crystal & symmetry & theory & result \\
\hline
Cd1 Na4 Tl3 & P$\bar{4}$m2 & r2SCAN & states at the Fermi level 0.24 per eV per atom \\
YAg4Al & F-43m & SCAN+rVV10 & formation energy -0.20 eV/atom \\
Cs1 Ga1 Se2 & C2/c & r2SCAN & lowest optical phonon at the zone centre (negative if imaginary) 26.25 cm⁻¹; mean electronic relative permittivity 3.986; long-wavelength refractive index (mean over directions) 1.996 \\
Cs1 I6 La1 Na2 & R3 & r2SCAN & volume 45.7 Å³/atom \\